Simulation summary

Within r2SCAN meta-GGA, AlGe4 (Cmcm) (no spin) is found to have a D$_{calc}$ of 4.86 g/cm3, a cohesive energy (E$_{coh}$) of 3.81 eV atom⁻¹ and a N(E$_{F}$) of 0.092 per eV per atom.